Calculated properties

Zr3Mo2Co2Si2 (P21, monoclinic) / r²SCAN (remark: the magnetic order is undecided) / magnetic moment 0.01 μB per formula unit
SrCuGe3 (I4mm) / r²SCAN / net moment 0.00 μB/formula unit
CsICl2 (Pbcn, orthorhombic) / r2SCAN+rVV10 / magnetic moment 0.00 μB/formula unit
FeCo4 (I4/m, tetragonal) / BLYP / total spin moment 8.84 μB per formula unit
Ca6TiO8 (Fm-3m, cubic) / r²SCAN / net moment per formula unit 0.00 μB
KSrNpCl6 (P-31c, trigonal) / r2SCAN+U / total magnetic moment per formula unit 4.00 μB
GdHgAsO (P4/nmm) / v2-sregTM (remark: another spin order may be lower) / magnetic moment 7.00 μB/formula unit
CaGeCrO4 (Pnma, orthorhombic) / r²SCAN / magnetic moment 0.00 μB/formula unit
Na2CaOsCl8 (P2/m) / r2SCAN+rVV10 / total magnetic moment 0.00 μB per formula unit
KVF3 (I4/mcm, tetragonal) / r2SCAN+rVV10 / magnetic moment per formula unit 0.00 μB
CsSc6Fe2Os2Te2 (P4/mmm, tetragonal) / r²SCAN (remark: the magnetic order is undecided) / net moment 0.00 μB/formula unit
Fe2Au7Cu19 (P4mm, tetragonal) / GGA-PBE (remark: another spin order may be lower) / magnetic moment per formula unit 6.05 μB